formula; space group; functional; result
SnAlSe2; I4/mcm, No. 140; r2SCAN+rVV10; worst-axis ρ_0λ 44.3 ×10⁻¹⁶ Ω m²
NiFeTi2; P4/mmm, No. 123; r2SCAN; "worst-axis ρ_0λ 8.38 ×10⁻¹⁶ Ω m²; transport spin polarization P_t 44 %"
Sc3Au2Al3; P-62m; r2SCAN; worst-axis ρ_0λ 25.2 ×10⁻¹⁶ Ω m²
Ta2TiSe2S4; P3m1, No. 156; r2SCAN+rVV10; "worst-axis ρ_0λ 794 ×10⁻¹⁶ Ω m²; transport spin polarization P_t 22 %"
AlSc3B4; Pmmm, No. 47; r2SCAN; worst-axis ρ_0λ 26.8 ×10⁻¹⁶ Ω m²
Ir2BaBP; I4mm, No. 107; r2SCAN; worst-axis ρ_0λ 34.7 ×10⁻¹⁶ Ω m²
Ag5MgLa4; P4/mmm, No. 123; r2SCAN; worst-axis ρ_0λ 19.2 ×10⁻¹⁶ Ω m²
Nb4Zn5; I4/mmm; r2SCAN; worst-axis ρ_0λ 23.0 ×10⁻¹⁶ Ω m²